Computed values

formula	symmetry	case	theory	result
Bi4La3Pt3(110) slab	I-43d	outermost layer a half layer of Bi, subsurface LaPt	r2SCAN+rVV10	Δz of surface Bi (positive away from the slab center) -0.25 Å
Al(111) on Si-ended La2SiO5(010) (X1 oxyorthosilicate structure)	-	-	r2SCAN+rVV10	interface distance d_int 2.08 Å
Al4BP5	R3m	-	DFT (LDA)	harmonic mean of the directional hole effective masses 0.335 m_e
Ga3IrTi6	P21/m	-	DFT (r2SCAN)	total ms (with SOC) 0.22 μB per formula unit
Br2IRh	C2/m	-	r2SCAN+rVV10 shifted to the HSE06 gap	long-wavelength refractive index 2.62; high-frequency dielectric constant 6.86; refractive index n (λ = 589 nm) 3.00; Δn (long-wavelength limit) 0.262; 589 nm birefringence 0.357; E_onset (direct absorption, α = 1/μm) 2.44 eV
Co2NiW	P4/mmm	at the lattice parameters of TiCo2Ni	DFT (PBEsol)	magnetic moment per atom 0.00 Bohr magnetons per atom
Ti4Nb2Al3C3	C2/c	-	DFT (r2SCAN)	mean Bader effective charge QB of Ti 1.44 e; mean Bader effective charge QB of Nb 1.10 e; mean Bader effective charge QB of Al -0.67 e; mean Bader effective charge QB of C -1.98 e
P63/mmc Ti2InN(0001) on P63/mmc MoTe2(0001)	-	-	r2SCAN+rVV10	minimum distance across the interface d_min 2.76 Å; interface dipole 0.52 eV